{"formula": "GaMg5Sn6", "sg": "Cmmm", "case": "Mössbauer hyperfine parameters of 119Sn", "xc": "r2SCAN", "mean IS (vs. CaSnO3 or SnO2) [mm/s]": 2.49}